At the DFT-r2SCAN level, monoclinic Ti2TaSiGe5 (C2, monoclinic) shows a lattice constant a of 4.896 Å, a lattice constant b of 8.458 Å, a lattice constant c of 6.750 Å, a density of 7.935 g/cm³, a mean distance to the nearest neighbour of 2.637 Å and a β of the conventional cell of 90.05 °. According to DFT-r2SCAN, Sr2CuInO3S (P4/nmm) has an elastic constant (C11) of 146 GPa, an elastic constant (C12) of 99.5 GPa, an elastic constant (C13) of 60.5 GPa, an elastic constant (C33) of 122 GPa, an elastic constant (C44) of 44.4 GPa and an elastic constant (C66) of 49.9 GPa. According to r²SCAN+rVV10 with HSE06 band edges, the cadmium self-interstitial in tetragonal ordered Cd0.5Zn0.5Te (P-4m2, tetragonal) (remark: further charges may be stable) has a zero phonon line (hole capture at charge +1) of 1.11 eV, a relaxation energy (hole capture at charge +1) of 0.31 eV, a mean phonon energy (hole capture at charge +1) of 17 meV, a lower bound on the Huang Rhys factor (hole capture at charge +1) of 18.5, a classical barrier to nonradiative capture (hole capture at charge +1) of 0.52 eV and an emission peak if radiative (hole capture at charge +1) of 0.80 eV. At the DFT-r2SCAN level, La2IrSi3 (P6/mmm) shows a nearest neighbours (Ir–Si) of 2.38 Å and a nearest neighbours (La–Si) of 3.24 Å. At the r²SCAN0 level, rhombohedral K2Ca(CO3)2 (R-3m, rhombohedral) shows a calculated band gap of 7.44 eV. At the DFT-r2SCAN level, TiNb2Pt (P42/mmc) shows a resistivity times mean free path along worst axis of 20.2 ×10⁻¹⁶ Ω m². At the DFT-r2SCAN level, orthorhombic La2Cu3Sn (Fmmm, orthorhombic) shows a resistivity times mean free path along worst axis of 27.0 ×10⁻¹⁶ Ω m². At the r²SCAN+rVV10 level, tetragonal Co2RuSb4 (I4/mmm, tetragonal) (remark: the magnetic order is undecided) shows a largest atomic moment of 0.76 μB, a magnetisation of 0.05 T, a size of the spin polarisation at Fermi level of 6 % and a lead of parallel spins over the best other order of 2 meV per magnetic atom. At the DFT-r2SCAN level, Ir2Sn3 (C2/c) shows a resistivity times mean free path along worst axis of 37.7 ×10⁻¹⁶ Ω m². According to DFT-r2SCAN, orthorhombic ScNi3B2 (Imma, orthorhombic) has a lattice constant a of 6.081 Å, a lattice constant b of 8.348 Å and a lattice constant c of 4.797 Å. At the DFT-r2SCAN level, orthorhombic BaAg4Se3 (Cmcm, orthorhombic) shows an energy above hull of 13 meV/atom, a cohesive energy of 3.34 eV/atom and a density of 6.90 g/cm³. According to DFT-r2SCAN, orthorhombic NaPa2UO8 (F222, orthorhombic) has a volume of 12.8 Å³ per atom. According to r²SCAN + spin-orbit coupling, conduction-band electrons in beta-SrGe(PO4)2 has a highest power factor over relaxation time (300 K) of 6.9 ×10¹⁰ W/(m K² s), a highest power factor over relaxation time (600 K) of 20 ×10¹⁰ W/(m K² s) and a highest power factor over relaxation time (900 K) of 33 ×10¹⁰ W/(m K² s). According to DFT-r2SCAN, rhombohedral LiSiBO4 (R3, rhombohedral) has a shear modulus of 80 GPa and a Young's modulus of 200 GPa. At the DFT-r2SCAN level, tetragonal FePd5S (P4/mmm, tetragonal) shows a largest spin moment within a sphere of 3.64 μB. At the DFT-r2SCAN level, tetragonal CrPd6Bi (P4/mmm, tetragonal) shows a nearest neighbours (Cr–Pd) of 2.75 Å, a nearest neighbours (Pd–Pd) of 2.75 Å and a nearest neighbours (Pd–Bi) of 2.84 Å. At the r²SCAN+rVV10 and r²SCAN level, RbPbPS4 (P212121) shows a strongest Raman line of 421 cm-1, a strongest Raman line percent of area of 21, a strongest Raman line efficiency of 570 ×10⁻⁹ per cm per sr, a total Raman efficiency of 2800 ×10⁻⁹ per cm per sr and a mean electronic permittivity of 4.90. At the DFT-r2SCAN level, rhombohedral YRh4Al3 (R-3m, rhombohedral) shows a states at the Fermi level per eV per atom of its element (Y 4d) of 0.23, a states at the Fermi level per eV per atom of its element (Rh 4d) of 0.24 and a states at the Fermi level per eV per atom of its element (Al 3p) of 0.18. At the r²SCAN+rVV10 level, amorphous Ge23Se46S31 (remark: a learned potential made the glass) shows a density of 3.51 g/cm³. According to DFT-r2SCAN, orthorhombic strontium metasilicate (P2_12_12_1, orthorhombic) has an elastic constant (C44) of 26.8 GPa, an elastic constant (C55) of 38.8 GPa and an elastic constant (C66) of 43.9 GPa. According to DFT-r2SCAN, tetragonal KNaPrTaO5 (P4/nmm, tetragonal) (300 K) has a lattice thermal conductivity within one 100 nm grain (a) of 2.4 W/(m K), a lattice thermal conductivity within one 100 nm grain (b) of 2.4 W/(m K) and a lattice thermal conductivity within one 100 nm grain (c) of 1.4 W/(m K). At the PET-OMat-S (machine-learned potential) level, rhombohedral Y3GaAlN5 (R3m, rhombohedral) shows a bulk modulus of 119 GPa. According to DFT-r2SCAN, Zn2Ge2As3P (C2) (at 600 K) has a lattice thermal conductivity (a) of 8.5 W/(m K), a lattice thermal conductivity (b) of 8.9 W/(m K) and a lattice thermal conductivity (c) of 8.6 W/(m K). According to DFT-r2SCAN, LiBaAlAs2 (C2/m) has an electron mass (along b) of 0.14 m_e, an electron mass (at 6° from c) of 1.2 m_e and an electron mass (at 6° from the normal to the bc plane) of 3.0 m_e. At the DFT-r2SCAN level, Li2SnP2O7 (P-1) shows a hole mass (at 9° from b) of 4.3 m_e, a hole mass (at 11° from the normal to the ab plane) of 20 m_e and a hole mass (at 12° from the normal to the bc plane) of 31 m_e. According to DFT-r2SCAN, orthorhombic Na3Fe2S4 (Pnma, orthorhombic) has an elastic constant (C44) of 16.1 GPa, an elastic constant (C55) of 13.3 GPa and an elastic constant (C66) of 15.9 GPa. At the DFT-r2SCAN level, orthorhombic ordered Mg0.875Cd0.0625Zn0.0625O (Pmmm, orthorhombic) shows an electron Frohlich coupling of 1.74, an electron polaron binding of 145 meV, an electron polaron mass of 0.50 m_e and a mean longitudinal polar phonon of 81 meV. According to r²SCAN+DMFT at 600 K with a fixed double counting, paramagnetic, monoclinic V2Pd3Au (Cm, monoclinic) (double counting: fixed, bands: r2scan, kelvin: 600) has a paramagnet's gap by DMFT of 0.0 eV, a paramagnet's largest lasting local moment along one axis by DMFT of 0.67 μB and a largest instantaneous local moment along one axis by DMFT of 2.11 μB. According to r²SCAN+rVV10, triclinic diamminedichloridoplatinum(II) (P-1, triclinic) has an electron mass (at 25° from [1−10]) of 1.1 m_e, an electron mass (at 21° from [110]) of 1.6 m_e and an electron mass (at 12° from c) of 8.0 m_e. According to DFT-r2SCAN, tetragonal Mn2Pt9As (P4/mmm, tetragonal) has a calculated band gap of 0.00 eV. At the r²SCAN+rVV10 level, orthorhombic CH3N2ORb (Pbca, orthorhombic) shows a field gradient Vzz (Rb) of -3.44 ×10²¹ V/m², a field gradient's asymmetry (Rb) of 1, a quadrupole coupling size (Rb) of 11.1 MHz, a highest NQR line (Rb) of 6.40 MHz, a field gradient Vzz (C) of 2.83 ×10²¹ V/m² and a field gradient's asymmetry (C) of 0.75. According to DFT-r2SCAN, rhombohedral Mg2Cu9In (R-3m, rhombohedral) has a shear modulus of 31.1 GPa, a Young's modulus of 85.5 GPa, a Poisson ratio of 0.38, a density of 7.34 g/cm³, a hydrostatic bulk modulus of 114 GPa and a universal anisotropy index of 0.67.